Compound & Space group & Theory & Result \\
\hline
Zr6In5Ga & Immm & r2SCAN & free-carrier plasma frequency 4.23 eV; √⟨v_F²⟩ 5.31 ×10⁵ m/s; electrical resistivity times electron MFP 15.3 ×10⁻¹⁶ Ω m²; ħω_p,min 3.48 eV; largest principal plasma frequency 4.59 eV; electrical resistivity times electron mean free path (ρ·λ) for transport along the best axis 12.8 ×10⁻¹⁶ Ω m² \\
Sc2TiPd9 & P4/mmm & r2SCAN & free-carrier plasma frequency 3.70 eV; √⟨v_F²⟩ 3.96 ×10⁵ m/s; electrical resistivity times electron MFP 16.7 ×10⁻¹⁶ Ω m²; ħω_p,min 3.35 eV; largest principal plasma frequency 3.86 eV; electrical resistivity times electron mean free path (ρ·λ) for transport along the best axis 16.0 ×10⁻¹⁶ Ω m² \\
ordered MgIn0.8Al0.2 & P4/mmm & r2SCAN & free-carrier plasma frequency 8.82 eV; √⟨v_F²⟩ 13.2 ×10⁵ m/s; electrical resistivity times electron MFP 8.79 ×10⁻¹⁶ Ω m²; ħω_p,min 8.78 eV; largest principal plasma frequency 8.91 eV; electrical resistivity times electron mean free path (ρ·λ) for transport along the best axis 8.60 ×10⁻¹⁶ Ω m² \\
YTiMnGe2 & I-4m2 & r2SCAN & free-carrier plasma frequency 1.83 eV; √⟨v_F²⟩ 2.26 ×10⁵ m/s; electrical resistivity times electron MFP 37.1 ×10⁻¹⁶ Ω m²; ħω_p,min 1.14 eV; largest principal plasma frequency 2.09 eV; electrical resistivity times electron mean free path (ρ·λ) for transport along the best axis 30.5 ×10⁻¹⁶ Ω m² \\
Zr2VS4 & C2/m & r2SCAN & free-carrier plasma frequency 2.44 eV; √⟨v_F²⟩ 3.48 ×10⁵ m/s; electrical resistivity times electron MFP 31.3 ×10⁻¹⁶ Ω m²; ħω_p,min 1.59 eV; largest principal plasma frequency 2.87 eV; electrical resistivity times electron mean free path (ρ·λ) for transport along the best axis 24.1 ×10⁻¹⁶ Ω m² \\
TiNi2Pt & Cmcm & r2SCAN & free-carrier plasma frequency 2.21 eV; √⟨v_F²⟩ 2.88 ×10⁵ m/s; electrical resistivity times electron MFP 40.9 ×10⁻¹⁶ Ω m²; ħω_p,min 1.88 eV; largest principal plasma frequency 2.52 eV; electrical resistivity times electron mean free path (ρ·λ) for transport along the best axis 23.0 ×10⁻¹⁶ Ω m² \\
Mo5As4 & I4/m & r2SCAN & free-carrier plasma frequency 3.38 eV; √⟨v_F²⟩ 4.30 ×10⁵ m/s; electrical resistivity times electron MFP 19.2 ×10⁻¹⁶ Ω m²; ħω_p,min 2.37 eV; largest principal plasma frequency 4.79 eV; electrical resistivity times electron mean free path (ρ·λ) for transport along the best axis 9.55 ×10⁻¹⁶ Ω m² \\
Cu5Ag & Cmmm & r2SCAN & free-carrier plasma frequency 8.60 eV; √⟨v_F²⟩ 11.2 ×10⁵ m/s; electrical resistivity times electron MFP 7.76 ×10⁻¹⁶ Ω m²; ħω_p,min 8.44 eV; largest principal plasma frequency 8.87 eV; electrical resistivity times electron mean free path (ρ·λ) for transport along the best axis 7.62 ×10⁻¹⁶ Ω m² \\
Hf4SiC2S & P-6m2 & r2SCAN & free-carrier plasma frequency 3.87 eV; √⟨v_F²⟩ 4.75 ×10⁵ m/s; electrical resistivity times electron MFP 16.4 ×10⁻¹⁶ Ω m²; ħω_p,min 2.66 eV; largest principal plasma frequency 4.36 eV; electrical resistivity times electron mean free path (ρ·λ) for transport along the best axis 12.8 ×10⁻¹⁶ Ω m² \\
La3Pt4Si4 & Immm & r2SCAN & free-carrier plasma frequency 3.61 eV; √⟨v_F²⟩ 4.21 ×10⁵ m/s; electrical resistivity times electron MFP 16.8 ×10⁻¹⁶ Ω m²; ħω_p,min 2.94 eV; largest principal plasma frequency 3.97 eV; electrical resistivity times electron mean free path (ρ·λ) for transport along the best axis 13.9 ×10⁻¹⁶ Ω m² \\
Cu12ZnAl3 & P4/mmm & r2SCAN & free-carrier plasma frequency 8.08 eV; √⟨v_F²⟩ 10.2 ×10⁵ m/s; electrical resistivity times electron MFP 7.93 ×10⁻¹⁶ Ω m²; ħω_p,min 7.83 eV; largest principal plasma frequency 8.20 eV; electrical resistivity times electron mean free path (ρ·λ) for transport along the best axis 7.64 ×10⁻¹⁶ Ω m² \\
LiNi2Si & Fm-3m & r2SCAN & free-carrier plasma frequency 6.96 eV; √⟨v_F²⟩ 5.95 ×10⁵ m/s; electrical resistivity times electron MFP 6.35 ×10⁻¹⁶ Ω m² \\
NiRh4IrGa2 & P4/mmm & r2SCAN & free-carrier plasma frequency 2.91 eV; √⟨v_F²⟩ 2.67 ×10⁵ m/s; electrical resistivity times electron MFP 18.3 ×10⁻¹⁶ Ω m²; ħω_p,min 2.73 eV; largest principal plasma frequency 2.99 eV; electrical resistivity times electron mean free path (ρ·λ) for transport along the best axis 16.1 ×10⁻¹⁶ Ω m² \\
Y2IrPt3Si4 & P-4m2 & r2SCAN & free-carrier plasma frequency 4.56 eV; √⟨v_F²⟩ 6.15 ×10⁵ m/s; electrical resistivity times electron MFP 15.0 ×10⁻¹⁶ Ω m²; ħω_p,min 3.94 eV; largest principal plasma frequency 4.84 eV; electrical resistivity times electron mean free path (ρ·λ) for transport along the best axis 13.1 ×10⁻¹⁶ Ω m² \\
Ba2RhCuN & P4/mmm & r²SCAN+rVV10 & free-carrier plasma frequency 4.16 eV; √⟨v_F²⟩ 6.37 ×10⁵ m/s; electrical resistivity times electron MFP 18.8 ×10⁻¹⁶ Ω m²; ħω_p,min 3.07 eV; largest principal plasma frequency 5.76 eV; electrical resistivity times electron mean free path (ρ·λ) for transport along the best axis 11.0 ×10⁻¹⁶ Ω m² \\
Ce2HfVN5 & Cmc2_1 & r2SCAN & free-carrier plasma frequency 1.44 eV; √⟨v_F²⟩ 1.38 ×10⁵ m/s; electrical resistivity times electron MFP 41.5 ×10⁻¹⁶ Ω m²; ħω_p,min 0.54 eV; largest principal plasma frequency 1.95 eV; electrical resistivity times electron mean free path (ρ·λ) for transport along the best axis 21.6 ×10⁻¹⁶ Ω m² \\